Calculated properties

## Hg24Cd7TiSe32 [Cm]
r2SCAN+rVV10 results
unit cell volume (128 atoms): 3693 Å³

## SbSiTe4 [P63/mmc, no. 194]
r2SCAN+rVV10 results
volume of the conventional unit cell (Z = 2): 356.6 Å³

## Na2ZnSnS4 [Pc, no. 7]
DFT (r2SCAN) results
unit cell volume: 401.3 Å³
number of formula units Z: 2
volume per atom: 25.08 Å³

## CsLuZn2Te4 [P-3m1, no. 164]
r2SCAN+rVV10 results
cell volume: 262.7 Å³
number of formula units Z: 1

## rhombohedral graphite (carbon)
DFT (LDA) results
remark: doubtful: the k-mesh, or the interpolation on it, may be too coarse
volume of the unit cell (hexagonal axes): 50.70 Å³
number of atoms in the cell: 6

## EuIr3Ge7 [R-3c, no. 167]
DFT (r2SCAN) results
conventional cell volume (hexagonal axes): 1128 Å³
number of formula units Z: 6
volume per atom: 17.09 Å³

## K2SiB6As [R-3m, no. 166]
DFT (r2SCAN) results
unit cell volume (hexagonal axes, 60 atoms): 897.6 Å³
volume per atom: 14.96 Å³

## Zr2CoSi3 [P63/mmc, no. 194]
SevenNet-0 (machine-learned potential) results
volume of the unit cell (12 atoms): 173.8 Å³

## BaIrRhB2 [F222, no. 22]
optB88-vdW results
cell volume V: 352.9 Å³
number of atoms in the cell: 20

## HgZn3Te4 [P-43m, no. 215]
Stillinger-Weber (force field) results
unit cell volume: 236.9 Å³
number of formula units Z: 1

## LuScMn4C4 [F222]
MACE-MPA-0 (machine-learned potential) results
cell volume V: 436.9 Å³
number of formula units Z: 4

## CaRh3Ge2 [P6/mmm]
DFT (LDA) results
cell volume V (Z = 1): 97.99 Å³
volume per atom: 16.33 Å³

## Ba2Ni2O5 [R32, no. 155]
r2SCAN+U results
cell volume (hexagonal axes, 27 atoms): 501.7 Å³
volume per atom: 18.58 Å³

## B27 titanium monosilicide
DFT (LDA) results
cell volume V: 113.2 Å³
number of atoms in the cell: 8

## Hf2RuIr [Fm-3m, no. 225]
r2SCAN+rVV10 results
unit cell volume (Z = 4): 270.7 Å³

## MgLi2SiS4 [Pmn21, no. 31]
DFT (PBE) results
unit-cell volume: 328.1 Å³
number of atoms in the cell: 16